* C18H20N2Se2 (P-1): r2SCAN+rVV10 nitrogen electric field gradient (V_zz) -8.72 ×10²¹ V/m², η_Q(N) 0.21, magnitude of e²qQ/h at the N site 4.31 MHz, maximum nitrogen nuclear quadrupole resonance (NQR) frequency 3.46 MHz, selenium electric field gradient (V_zz) -51.0 ×10²¹ V/m², η_Q(Se) 0.65
* monoclinic NiTe₂Se₂ (C2/m, #12): r2SCAN+rVV10 nickel electric field gradient (V_zz) 1.74 ×10²¹ V/m², η_Q(Ni) 0.35, magnitude of e²qQ/h at the Ni site 6.82 MHz, maximum nickel nuclear quadrupole resonance (NQR) frequency 3.48 MHz, tellurium electric field gradient (V_zz) 43.0 ×10²¹ V/m², η_Q(Te) 0.51